Simulation summary

| Compound | Space group | Theory | Wire-grid PER at 248 nm [dB] | Wire-grid transmission for the passed polarisation at 248 nm [%] |
|---|---|---|---|---|
| O4 Pd3 Sr1 | Pm3̄n, no. 223 | Meep, on r2SCAN | 21.5 | 48 |